DFT results

Formula	Space group	Case	Functional	Remark	Result
bismuth zinc titanate (Bi2ZnTiO6)	Cm	electrons	r2SCAN + SOC	-	300 K Seebeck coefficient when doped to 1e+18 carriers per cubic centimeter -413 uV/K; 300 K Seebeck coefficient when doped to 1e+19 carriers per cubic centimeter -220 uV/K; 300 K Seebeck coefficient when doped to 1e+20 carriers per cubic centimeter -67 uV/K; 300 K Seebeck coefficient when doped to 1e+21 carriers per cubic centimeter -49 uV/K
N3PSr2	Cmce	electrons	r2SCAN + SOC	-	300 K Seebeck coefficient when doped to 1e+18 carriers per cubic centimeter -439 uV/K; 300 K Seebeck coefficient when doped to 1e+19 carriers per cubic centimeter -248 uV/K; 300 K Seebeck coefficient when doped to 1e+20 carriers per cubic centimeter -110 uV/K; 300 K Seebeck coefficient when doped to 1e+21 carriers per cubic centimeter -42 uV/K
C10H16O10Zn	P-1	electrons	r2SCAN + SOC	-	300 K Seebeck coefficient when doped to 1e+18 carriers per cubic centimeter -640 uV/K; 300 K Seebeck coefficient when doped to 1e+19 carriers per cubic centimeter -442 uV/K; 300 K Seebeck coefficient when doped to 1e+20 carriers per cubic centimeter -248 uV/K; 300 K Seebeck coefficient when doped to 1e+21 carriers per cubic centimeter -78 uV/K
FP5Sr8	I-4	electrons	HSE06 + SOC	-	300 K Seebeck coefficient when doped to 1e+18 carriers per cubic centimeter -364 uV/K; 300 K Seebeck coefficient when doped to 1e+19 carriers per cubic centimeter -180 uV/K; 300 K Seebeck coefficient when doped to 1e+20 carriers per cubic centimeter -59 uV/K
ilmenite cadmium titanate	R-3	holes	HSE06 + SOC	-	300 K Seebeck coefficient when doped to 1e+18 carriers per cubic centimeter 773 uV/K; 300 K Seebeck coefficient when doped to 1e+19 carriers per cubic centimeter 575 uV/K; 300 K Seebeck coefficient when doped to 1e+20 carriers per cubic centimeter 378 uV/K; 300 K Seebeck coefficient when doped to 1e+21 carriers per cubic centimeter 187 uV/K
BiBrCdS2	C2/m	electrons	HSE06 + SOC	-	300 K Seebeck coefficient when doped to 1e+18 carriers per cubic centimeter -511 uV/K; 300 K Seebeck coefficient when doped to 1e+19 carriers per cubic centimeter -315 uV/K; 300 K Seebeck coefficient when doped to 1e+20 carriers per cubic centimeter -144 uV/K; 300 K Seebeck coefficient when doped to 1e+21 carriers per cubic centimeter -25 uV/K
N4Sr4Zr	P-1	electrons	r2SCAN + SOC	-	300 K Seebeck coefficient when doped to 1e+18 carriers per cubic centimeter -378 uV/K; 300 K Seebeck coefficient when doped to 1e+19 carriers per cubic centimeter -190 uV/K; 300 K Seebeck coefficient when doped to 1e+20 carriers per cubic centimeter -58 uV/K
Ti3SnO7	P21/m	holes	HSE06 + SOC	-	300 K Seebeck coefficient when doped to 1e+18 carriers per cubic centimeter 707 uV/K; 300 K Seebeck coefficient when doped to 1e+19 carriers per cubic centimeter 509 uV/K; 300 K Seebeck coefficient when doped to 1e+20 carriers per cubic centimeter 311 uV/K; 300 K Seebeck coefficient when doped to 1e+21 carriers per cubic centimeter 122 uV/K
Ag2CuO4P	P1	electrons	HSE06 + SOC	-	300 K Seebeck coefficient when doped to 1e+18 carriers per cubic centimeter -463 uV/K; 300 K Seebeck coefficient when doped to 1e+19 carriers per cubic centimeter -269 uV/K; 300 K Seebeck coefficient when doped to 1e+20 carriers per cubic centimeter -101 uV/K; 300 K Seebeck coefficient when doped to 1e+21 carriers per cubic centimeter -22 uV/K
Lu3O6Sc	R-3	electrons	r2SCAN + SOC	-	300 K Seebeck coefficient when doped to 1e+18 carriers per cubic centimeter -401 uV/K; 300 K Seebeck coefficient when doped to 1e+19 carriers per cubic centimeter -211 uV/K; 300 K Seebeck coefficient when doped to 1e+20 carriers per cubic centimeter -68 uV/K; 300 K Seebeck coefficient when doped to 1e+21 carriers per cubic centimeter 1 uV/K
D024 TiPt3	P63/mmc	holes	r2SCAN + SOC	The undoped crystal's own electrons and holes change the coefficient by 10 μV/K or more up to 10²¹ per cm³ at 300 K, up to 10²¹ at 600 K and up to 10²¹ at 900 K, and the second set's often at heavier doping and lower temperature too. Those values, of which some even have their sign reversed, hang on the overlap, and on giving electrons and holes the same relaxation time. HSE06 gives these bands no gap	300 K Seebeck coefficient when doped to 1e+18 carriers per cubic centimeter -8 uV/K; 300 K Seebeck coefficient when doped to 1e+19 carriers per cubic centimeter -7 uV/K; 300 K Seebeck coefficient when doped to 1e+20 carriers per cubic centimeter -1 uV/K; 300 K Seebeck coefficient when doped to 1e+21 carriers per cubic centimeter 64 uV/K
β-gallium oxide	-	holes	HSE06 + SOC	-	300 K Seebeck coefficient when doped to 1e+18 carriers per cubic centimeter 752 uV/K; 300 K Seebeck coefficient when doped to 1e+19 carriers per cubic centimeter 554 uV/K; 300 K Seebeck coefficient when doped to 1e+20 carriers per cubic centimeter 356 uV/K; 300 K Seebeck coefficient when doped to 1e+21 carriers per cubic centimeter 164 uV/K